Simulation summary

Task: estimate the PET-OMAD-S (machine-learned potential) result for monoclinic Nb₃Al₈ (C2/m).
Answer: cell volume V 349.7 Å³, number of formula units Z 2 and volume per atom 15.90 Å³

Task: estimate the PBEsol result for PbGaAlS4 (P4/nbm).
Answer: cell volume V 317.2 Å³ and number of atoms in the cell 14

Q: What does r²SCAN give for tetragonal Ti₂NbIn (P4/mmm)?
A: The cell volume V (4 atoms) is 73.36 Å³.

Task: estimate the PBEsol result for tetragonal Zr₂N₂O (I4/mmm).
Answer: cell volume V 175.5 Å³ and number of formula units Z 2